r²SCAN run on monoclinic K₂Cu₃InF₁₂ in C2/m finished: density of states at the Fermi level = 0.057 per eV per atom
r²SCAN run on YCu2In3 in P6/mmm finished: density of states at the Fermi level = 0.33 per eV per atom
r²SCAN run on Zr3Ni2PtAl3 in P-62m finished: density of states at the Fermi level = 0.77 per eV per atom
r²SCAN run on monoclinic Y₃Zr₂NbN₆ in C2/m finished: density of states at the Fermi level = 0.32 per eV per atom